{"formula": "K2CaZnBi2", "sg": "Ibam", "xc": "r2SCAN+rVV10", "ΔE_hull [meV atom⁻¹]": 29, "cohesive energy of the solid [eV/atom]": 2.39, "ρ_calc [g cm⁻³]": 4.79, "formation energy per atom including spin-orbit coupling [eV/atom]": -0.572}
{"formula": "hexagonal RbAg₅S₃", "sg": "#190", "xc": "DFT (r2SCAN)", "m* of holes parallel to the (001) plane [m0]": 0.92, "m_h* along c [m0]": 2.6}
{"formula": "cubic TaC (100) on a tetragonal PbTiO₃ (100) substrate", "xc": "r2SCAN+rVV10", "remark": "this method failed a lab check: work of separation", "work of separation per unit area [J/m²]": 1.60}
{"formula": "tetragonal Cd₂GeSe₄", "sg": "#121", "case": "(101)-oriented surface, 21.0 Å film", "xc": "HISS", "calculated band gap [eV]": 2.71}
{"formula": "scheelite-type CaMoO₄", "sg": "#88", "case": "(001)-oriented surface", "xc": "DFT (r2SCAN)", "VBM depth below vacuum [eV]": 7.74}
{"formula": "monoclinic C₄H₁₄CdCl₂N₂O₅S", "sg": "#4", "xc": "r2SCAN+rVV10", "ΔE_hull [meV atom⁻¹]": 116, "cohesive energy of the solid [eV/atom]": 3.96, "ρ_calc [g cm⁻³]": 2.26}
{"formula": "La6FeCoSn2", "sg": "I4mm", "xc": "optB86b-vdW", "DOS near E_F (about ±0.2 eV) [states/eV per atom]": 0.691}
{"formula": "tetragonal MgIrGe", "sg": "#129", "xc": "DFT (r2SCAN)", "first-neighbor distance r(Ir–Ge) [Å]": 2.53, "first-neighbor distance r(Mg–Ge) [Å]": 2.74}
{"formula": "tetragonal NaGa₂Br₃", "sg": "#139", "xc": "hybrid DFT (HSE06)", "calculated band gap [eV]": 2.38}
{"formula": "LaPt4Sn", "sg": "F-43m", "xc": "DFT (r2SCAN)", "imaginary part of the interband dielectric function at 0.5 eV": 53, "imaginary part of the interband dielectric function at 0.75 eV": 55, "imaginary part of the interband dielectric function at 1 eV": 45, "imaginary part of the interband dielectric function at 1.25 eV": 33, "imaginary part of the interband dielectric function at 1.5 eV": 26, "imaginary part of the interband dielectric function at 2 eV": 28}
{"formula": "VCoNiAl", "sg": "F-43m", "xc": "DFT (r2SCAN)", "magnetic moment at the V site [Bohr magnetons]": 1.03, "magnetic moment at the Co site [Bohr magnetons]": 1.33, "magnetic moment at the Ni site [Bohr magnetons]": 0.67}
{"formula": "tetragonal CoNi₂Zn", "sg": "#123", "xc": "PET-OMat-S (machine-learned potential)", "remark": "without LO-TO splitting", "top zone-centre optical mode [cm-1]": 270}
{"formula": "NdHo3S6", "sg": "P21/m", "case": "at 300 K", "xc": "DFT (r2SCAN)", "percentage ratio of third-order to harmonic forces under classical thermal sampling": 17, "percentage of the inverse lifetime of heat-carrying phonons due to four-phonon collisions": 5, "percentage of lattice thermal conductivity from wave-like tunnelling": 6}
{"formula": "Rb2Sc2HfS6", "sg": "C2/m", "xc": "r2SCAN+rVV10", "ΔE_hull [meV atom⁻¹]": 0.0, "cohesive energy of the solid [eV/atom]": 5.21, "ρ_calc [g cm⁻³]": 3.74, "formation energy per atom including spin-orbit coupling [eV/atom]": -2.009}
{"formula": "cubic TiV₃C₄", "sg": "#221", "case": "no spin", "xc": "DFT (r2SCAN)", "average volume per atom [Å³/atom]": 9.2}
{"formula": "orthorhombic Sr₃SnSe₄", "sg": "#25", "xc": "r2SCAN+rVV10 and r2SCAN", "remark": "signs depend on the cell's orientation", "piezoelectric coefficient d15 [pC/N]": 23.3, "piezoelectric coefficient d24 [pC/N]": -2.2, "piezoelectric coefficient d31 [pC/N]": -2.9, "piezoelectric coefficient d32 [pC/N]": 0.3, "piezoelectric coefficient d33 [pC/N]": 8.9}